Computed values

When the (001) surface of TaPd12In3 in P4/mmm is calculated with the study of adsorption in BEEF-vdW (on RPBE's structures), the Bayesian error estimate σ for the adsorption energy of hydrogen (BEEF-vdW) is 0.13 eV, the Bayesian error estimate σ for the adsorption energy of oxygen (BEEF-vdW) is 0.22 eV and the BEEF-vdW ensemble uncertainty in the adsorption energy difference between H and O is 0.30 eV.